Computed values

With HSE06, we obtain for Mg2AsP7 [P1] (biaxially strained by -2% in the (001) plane) a cell parameter a of 5.033 angstrom, a b of 5.097 angstrom, a c-axis length of 7.684 angstrom, a D_calc of 2.896 g/cm3, an average nearest-neighbour interatomic distance of 2.268 angstrom and a shortest As–X distance (X in the first shell) of 2.282 angstrom.
With r2SCAN, we obtain for CdLi2SiSeSTe2 [Cm] (remark: doubtful) a conduction-band effective mass of 0.28 m_0.
Calculations on B on Si's site next to B on Si's site in β-Si3N4 [P63/m] with HSE06 yield a net spin magnetic moment m_s at defect charge -1 of 1 μ_B and a net spin magnetic moment m_s at defect charge -2 of 0 μ_B.
Calculations on Ni7PdPtRu3 [Fmmm] with PBEsol yield an average volume per atom of 12 A^3/atom.
Calculations on CdLa2O2S2 [P42/nmc] with r2SCAN yield a La–O nearest-neighbor distance of 2.35 angstrom and a Cd–S nearest-neighbor distance of 2.58 angstrom.
With r2SCAN+rVV10 shifted to the HSE06 gap, we obtain for Rb4AtBr3 [Cmmm] a direct absorption onset at α = 1 μm⁻¹ of 4.67 eV, a calculated energy difference ΔE (absorption onset minus band gap) of 0.24 eV, a direct absorption onset at α = 10 μm⁻¹ of 5.68 eV, an α_dir(589 nm) of 0.00 per μm and a limiting efficiency of a 0.5-micrometre-thick solar cell based on the direct absorption spectrum of 0.0 %.
With r2SCAN, we obtain for Au4Mn [Immm] a real relative permittivity (n² − k²) at 633 nm of -3.8 and an imaginary part of the dielectric function at 633 nm of 14.
With r2SCAN+rVV10, we obtain for Cd2AsI [P-4m2] a D_calc of 5.36 g/cm3, a decomposition energy (negative if stable) of 35 meV per atom and a cohesive energy of the solid of 2.13 eV per atom.
With r2SCAN, we obtain for CoNbTi [Cmcm] an interband contribution to ε_2 at 3 eV of 19 and an interband contribution to ε_2 at 5 eV of 12.
With PET-MAD-S 1.6+D3(BJ) (machine-learned potential), we obtain for Si2STeSe2 [Cm] a wavenumber of the lowest-lying optical phonon at the Brillouin zone centre (negative if imaginary) of 49.54 1/cm.
Calculations on TiInMnTe3 [P21/m] with r2SCAN+rVV10 shifted to the HSE06 gap yield a calculated energy difference ΔE (absorption onset minus band gap) of 0.08 eV, a direct absorption onset at α = 10 μm⁻¹ of 1.29 eV, an α_dir(589 nm) of 30 per μm and a limiting efficiency of a 0.5-micrometre-thick solar cell based on the direct absorption spectrum of 24.0 %.
With r2SCAN, we obtain for ZnIr9Zr2 [P4/mmm] an average volume per atom of 15 A^3/atom.
With r2SCAN, we obtain for a random mixed crystal of Fe0.5Co1.5B [I4/mcm] a formation energy per atom of -0.2 eV per atom.
Calculations on MoMgLa2O6 [P-1] with r2SCAN+U yield a magnitude of C_Q(Mg) of 2.91 MHz, a highest nuclear quadrupole resonance frequency of magnesium of 0.793 MHz, an EFG tensor eigenvalue V_zz for Mo of -10.3 ×10²¹ V/m², an asymmetry parameter of the electric field gradient at Mo of 0.13, a magnitude of C_Q(Mo) of 5.50 MHz and a highest nuclear quadrupole resonance frequency of molybdenum of 1.64 MHz.
Calculations on GdFeO3-type VYO3 with HSEsol yield a low-frequency dielectric constant of 17.
With HSE12s, we obtain for Ni2NbTa [P4/mmm] a N(E) within ~0.2 eV of E_F of 0.725 states/eV per atom.